Simulation summary

| Crystal | Symmetry | Theory | Result |
|---|---|---|---|
| NaSbF6 | Fm-3m, cubic | DFT (PBEsol) | unit cell volume (32 atoms) 596.2 Å³ |
| B2 RuAl | Pm-3m | PET-MAD-S 1.6 (machine-learned potential) | unit cell volume 26.48 Å³; number of atoms in the cell 2 |
| B1 YSb | - | r2SCAN meta-GGA | unit cell volume (8 atoms) 239.4 Å³ |
| Ti2FeN3 | P-3m1, trigonal | r2SCAN meta-GGA | unit cell volume 57.06 Å³; number of atoms in the cell 6 |
| Pt3Mo | Pm-3m, cubic | MACE-MPA-0 (machine-learned potential) | unit cell volume 62.88 Å³; number of atoms in the cell 4 |
| H4Pb2CuO4Cl2 | P4mm | CHGNet 0.3.0 (machine-learned potential) | unit cell volume (13 atoms) 198.1 Å³ |
| CoGdB2 | Cc, monoclinic | PET-OMat-S (machine-learned potential) | unit cell volume (Z = 4) 221.2 Å³ |
| Ag3Y2Sb3 | R3c, rhombohedral | r²SCAN+rVV10 | unit cell volume (hexagonal axes) 1216 Å³; number of atoms in the cell 48; volume per atom 25.33 Å³ |